With r²SCAN, we obtain for V2SrBa2O8 (R-3m, no. 166) a quadrupole coupling size (Sr) of 80.0 MHz, a highest NQR line (Sr) of 13.3 MHz, a field gradient Vzz (V) of -0.47 ×10²¹ V/m², a field gradient's asymmetry (V) of 0.00, a quadrupole coupling size (V) of 0.585 MHz and a highest NQR line (V) of 0.125 MHz.
With r²SCAN, we obtain for Pd2Sr2Ge (Fdd2, no. 43) a quadrupole coupling size (Pd) of 208 MHz, a highest NQR line (Pd) of 56.7 MHz, a field gradient Vzz (Ge) of -2.97 ×10²¹ V/m², a field gradient's asymmetry (Ge) of 0.93, a quadrupole coupling size (Ge) of 14.1 MHz and a highest NQR line (Ge) of 2.18 MHz.
With r²SCAN+U+rVV10, we obtain for Rb2VCl4 (I4/mmm) a quadrupole coupling size (V) of 1.57 MHz and a highest NQR line (V) of 0.336 MHz.
Calculations on Al2Co5GeB2 (P4/mbm, no. 127) with r²SCAN yield a quadrupole coupling size (Ge) of 26.7 MHz, a highest NQR line (Ge) of 4.46 MHz, a field gradient Vzz (B) of -0.57 ×10²¹ V/m², a field gradient's asymmetry (B) of 0.53, a quadrupole coupling size (B) of 0.559 MHz and a highest NQR line (B) of 0.292 MHz.
With r²SCAN, we obtain for GaMgSc2N (P4/mmm, no. 123) a quadrupole coupling size (Mg) of 14.6 MHz, a highest NQR line (Mg) of 4.38 MHz, a field gradient Vzz (Ga) of -0.70 ×10²¹ V/m², a field gradient's asymmetry (Ga) of 0.00, a quadrupole coupling size (Ga) of 2.90 MHz and a highest NQR line (Ga) of 1.45 MHz.
With r²SCAN, we obtain for CuMgSrSi2 (I-4m2, no. 119) a quadrupole coupling size (Mg) of 3.98 MHz, a highest NQR line (Mg) of 1.19 MHz, a field gradient Vzz (Cu) of -1.14 ×10²¹ V/m², a field gradient's asymmetry (Cu) of 0.00, a quadrupole coupling size (Cu) of 6.07 MHz and a highest NQR line (Cu) of 3.03 MHz.
With r²SCAN, we obtain for ZrHf2Mg3N6 (C2/m, no. 12) a quadrupole coupling size (Zr) of 10.4 MHz and a highest NQR line (Zr) of 3.12 MHz.
Calculations on KTl2CaCl5 (Cmc21) with r²SCAN+rVV10 yield a quadrupole coupling size (Ca) of 1.17 MHz and a highest NQR line (Ca) of 0.246 MHz.
With r²SCAN, we obtain for BiZrMg6 (Amm2, no. 38) a quadrupole coupling size (Bi) of 179 MHz and a highest NQR line (Bi) of 29.7 MHz.
With r²SCAN, we obtain for SnZn2Rh4Ge (P4/mmm, no. 123) a quadrupole coupling size (Ge) of 7.77 MHz and a highest NQR line (Ge) of 1.29 MHz.
With r²SCAN, we obtain for TaCa3As3O (Pnma, no. 62) a quadrupole coupling size (O) of 0.084 MHz and a highest NQR line (O) of 0.022 MHz.
Calculations on C12H8Cl2MnN4 (P2_1/c, no. 14) with r²SCAN+rVV10 yield a quadrupole coupling size (Cl) of 10.1 MHz and a highest NQR line (Cl) of 5.15 MHz.
With r²SCAN+rVV10, we obtain for N2H8MgF4 (P2_1/c, no. 14) a quadrupole coupling size (Mg) of 1.68 MHz and a highest NQR line (Mg) of 0.488 MHz.
Calculations on WTeO6 (R-3) with r²SCAN yield a quadrupole coupling size (O) of 7.32 MHz and a highest NQR line (O) of 2.19 MHz.
Calculations on La2BC2 (I4/mmm, no. 139) with r²SCAN yield a quadrupole coupling size (B) of 3.02 MHz, a highest NQR line (B) of 1.51 MHz, a field gradient Vzz (C) of -1.56 ×10²¹ V/m² and a field gradient's asymmetry (C) of 0.00.
With r²SCAN+U, we obtain for Fe2LiNaSi4O12 (C2, no. 5) a quadrupole coupling size (Li) of 0.067 MHz and a highest NQR line (Li) of 0.034 MHz.